Simulation summary

TiIr4Zn2Ga [P4/mmm, tetragonal], point defect Hf_Ti, 1/4 substitution by PBEsol => density of states within about 0.4 eV of the Fermi level 0.205 states/eV per atom
Tb3Fe5O12 [Ia-3d] by optB88-vdW => bulk modulus 157 GPa